Calculations on baddeleyite-type NbON [P21/c] with r2SCAN with the gap of HSE06, with independent particles yield an extinction coefficient k of the film at 248 nm of 1.52 and a film n at 248 nm of 3.04.
With r2SCAN, with independent particles, we obtain for tetragonal V₆AlGe [P4/mmm, #123] an extinction coefficient k of the film at 248 nm of 2.64 and a film n at 248 nm of 1.72.
Calculations on ThAsSe [P4/nmm] with r2SCAN+rVV10, with independent particles yield an extinction coefficient k of the film at 248 nm of 2.35 and a film n at 248 nm of 2.61.